Calculated properties

According to WC, Ir3AgCu4 in Pmm2 has a mean density of states in a window of roughly ±0.2 eV centred on E<sub>F</sub> of 0.896 states/eV per atom.
According to r²SCAN+rVV10, CaYAsSe in R3m has an average on-site force constant of Ca of 81 N/m, an average on-site force constant of Y of 119 N/m, an average on-site force constant of As of 121 N/m and an average on-site force constant of Se of 85 N/m.
According to DFT (r2SCAN), Zr<sub>6</sub>CoBi<sub>2</sub> in P-62m has a reflectivity for light of wavelength 450 nm of 44 %, a reflectivity for light of wavelength 550 nm of 50 %, a reflectivity for light of wavelength 633 nm of 53 % and a reflectivity for light of wavelength 650 nm of 52 %.
According to DFT (r2SCAN), CoAg<sub>3</sub>Al<sub>6</sub> in P3m1 has a formation energy per atom of -0.11 eV per atom.
According to r²SCAN+rVV10, a F-43m zinc selenide (100)/Fm-3m manganese selenide (100) stack has a work of interfacial separation of 0.86 J/m2, a shortest nearest-neighbor distance across the interface of 2.68 Å and a potential step due to the interface dipole of 0.30 eV.
According to DFT (r2SCAN), La3Ir3Ga2 in Cmcm has a 5d orbital population per La atom (occupied states) of 2.1, an occupied La 5d band center relative to the Fermi level of -2.63 eV, a 4f orbital population per La atom (occupied states) of 0.2, an occupied La 4f band center relative to the Fermi level of -1.98 eV, a 5d orbital population per Ir atom (occupied states) of 8.1 and an occupied Ir 5d band center relative to the Fermi level of -2.52 eV.
According to r²SCAN+rVV10, NiPdTe<sub>6</sub> in R-3 has a V<sub>zz</sub>(Ni) of -1.38 ×10²¹ V/m², a η<sub>Q</sub>(Ni) of 0.00, a size of the Ni NMR quadrupolar coupling C<sub>Q</sub> of 5.39 MHz, a maximum nickel nuclear quadrupole resonance (NQR) frequency of 2.70 MHz, a V<sub>zz</sub>(Pd) of -1.34 ×10²¹ V/m² and a η<sub>Q</sub>(Pd) of 0.00.
At the DFT (r2SCAN) level, Al2CS in I-42d (remark: doubtful) shows a directionally averaged hole effective mass (harmonic mean) of 0.520 m0.
According to HSE06 + spin-orbit coupling, Cu<sub>2</sub>GeO<sub>3</sub> in Imm2 has a Seebeck coefficient S (undoped, DOS scattering, 900 K) of -717 μV K⁻¹.
According to hybrid DFT (HSE06), NbV2S3 in R32 has a mean density of states in a window of roughly ±0.4 eV centred on E<sub>F</sub> of 0.546 states/eV per atom.
At the r²SCAN+rVV10 level, K2TlAgBr4 in No. 63 shows a V<sub>zz</sub>(K) of 0.78 ×10²¹ V/m², a η<sub>Q</sub>(K) of 0.09, a size of the K NMR quadrupolar coupling C<sub>Q</sub> of 1.14 MHz, a maximum potassium nuclear quadrupole resonance (NQR) frequency of 0.572 MHz, a V<sub>zz</sub>(Tl) of -5.02 ×10²¹ V/m² and a η<sub>Q</sub>(Tl) of 0.12.
According to PET-OMat-S (machine-learned potential), MnNi<sub>3</sub>S<sub>4</sub> in P-43m has a formation energy per atom of -0.51 eV per atom.
At the DFT (PBEsol) level, ScMnCl<sub>5</sub> in C2/c (moments aligned in the same direction) shows a largest local magnetic moment (spin contribution) of 4.082 μ_B.
According to hybrid DFT (HSE06), KFeF4 in Cmcm has a calculated bandgap of 4.93 eV.
At the DFT (r2SCAN) level, Nb<sub>3</sub>Co<sub>8</sub>Zn in R3m shows a 4d orbital population per Nb atom (occupied states) of 4.4, an occupied Nb 4d band center relative to the Fermi level of -2.53 eV, a 3d orbital population per Co atom (occupied states) of 7.8, an occupied Co 3d band center relative to the Fermi level of -2.76 eV, a 3d orbital population per Zn atom (occupied states) of 9.9 and an occupied Zn 3d band center relative to the Fermi level of -7.46 eV.
At the r²SCAN+rVV10 level, TiAl(101) on YAlO3(100) (orthorhombic perovskite structure) shows an interlayer distance at the interface of 1.71 Å.
At the DFT (r2SCAN) level, Rb2U2O7 in P21/c shows a bulk modulus of 64 GPa.
According to DFT (r2SCAN), Y<sub>3</sub>IrAgAuIn<sub>3</sub> in P-6 has an ε′(633 nm) of -2.6 and an optical dielectric constant (imaginary part, 633 nm) of 21.
According to r²SCAN+U, Ca<sub>2</sub>NbMoO<sub>6</sub> in P2<sub>1</sub>/c has a r.m.s. amplitude of vibration of calcium parallel to the a axis at 298 K of 0.083 Å, a square root of the b-axis mean-square displacement of Ca at 298 K of 0.079 Å, a square root of the c-axis mean-square displacement (MSD) of Ca at 298 K of 0.086 Å, a r.m.s. amplitude of vibration of niobium parallel to the a axis at 298 K of 0.056 Å, a square root of the b-axis mean-square displacement of Nb at 298 K of 0.055 Å and a square root of the c-axis mean-square displacement (MSD) of Nb at 298 K of 0.055 Å.
According to DFT (r2SCAN), Mo<sub>2</sub>AlN in P6<sub>3</sub>/mmc (+2% biaxial strain in (11-20), no Poisson relaxation) has a mean density of states in a window of roughly ±0.2 eV centred on E<sub>F</sub> of 0.626 states/eV per atom, an energy difference ΔE with respect to the unstrained lattice of 15.85 meV atom⁻¹ and an average in-plane stress (tensile positive) of 9.863 GPa.
According to DFT (r2SCAN), Ca3Ga2P4 in Pnnm has an E_above_hull of 0.0 meV atom⁻¹, an atomization energy per atom of 3.88 eV per atom and a ρ of 3.21 g cm⁻³. As measured, Ca3Ga2P4 (monoclinic, C2/c) has a density of 3.174 g/cm³ (single crystal, 200 K, X-ray density).
According to DFT (PBEsol), Rh<sub>2</sub>Cu<sub>4</sub>Al in C2/m has an average nearest-neighbor distance at the 12-coordinate Rh site of 2.623 Å.
According to DFT (r2SCAN), ScHfTi in P-6m2 has an Im ε<sub>inter</sub> at ħω = 0.5 eV of 15, an Im ε<sub>inter</sub> at ħω = 0.75 eV of 29, an Im ε<sub>inter</sub> at ħω = 1 eV of 36, an Im ε<sub>inter</sub> at ħω = 1.25 eV of 24, an Im ε<sub>inter</sub> at ħω = 1.5 eV of 19 and an Im ε<sub>inter</sub> at ħω = 2 eV of 26.
At the TM level, Be<sub>5</sub>Fe in F-43m (+3% strain along the [001] axis, no transverse cell relaxation) shows a mean density of states in a window of roughly ±0.2 eV centred on E<sub>F</sub> of 0.496 states/eV per atom, a spin polarization near E<sub>F</sub> of -70.13 %, a largest local magnetic moment (spin contribution) of 1.566 μ_B, an energy difference ΔE with respect to the unstrained lattice of 5.954 meV atom⁻¹ and a uniaxial stress (tension positive) of 8.042 GPa.
At the r²SCAN+rVV10 with HSE06 band edges level, Gd on Ag's site in AgIn2AsS2 in I-4m2 (remark: further charges may be stable; 4f levels left out) shows a (2+/1+) defect level above the top of the valence band of 0.76 eV, a (2+/1+) defect level below the bottom of the conduction band of 0.04 eV, a (1+/0) defect level above the top of the valence band of 0.79 eV and a (1+/0) defect level below the bottom of the conduction band of 0.01 eV.
According to DFT (r2SCAN), Ni<sub>2</sub>PdPtGe<sub>2</sub> in P4mm has a volume of 13.5 Å3/atom.
At the DFT (r2SCAN) level, Nb<sub>2</sub>RhPd in P4/mmm shows a calculated bandgap of 0.00 eV.
At the DFT (r2SCAN) level, NiPd4Zn3 in P4/mmm shows a volume of 13.6 Å3/atom.
According to DFT (r2SCAN), Sr<sub>3</sub>Rh<sub>3</sub>P in C2/m has a formation energy per atom of -0.60 eV per atom.
According to DFT (r2SCAN), Pd<sub>4</sub>As<sub>3</sub>Se<sub>5</sub> in R3 has a ⟨V<sub>Bader</sub>⟩(Pd) of 17.2 Å3, a ⟨V<sub>Bader</sub>⟩(As) of 19.0 Å3 and a ⟨V<sub>Bader</sub>⟩(Se) of 21.8 Å3.
According to r²SCAN+U, NaLiCrCl6 in P312 has a η<sub>Q</sub>(Cr) of 0.00, a size of the Cr NMR quadrupolar coupling C<sub>Q</sub> of 7.27 MHz, a maximum chromium nuclear quadrupole resonance (NQR) frequency of 3.63 MHz, a V<sub>zz</sub>(Cl) of 10.8 ×10²¹ V/m², a η<sub>Q</sub>(Cl) of 0.61 and a size of the Cl NMR quadrupolar coupling C<sub>Q</sub> of 21.4 MHz.
According to r²SCAN+rVV10, La<sub>5</sub>S<sub>7</sub> in C2/m has an elastic constant C<sub>46</sub> of -3.9 GPa.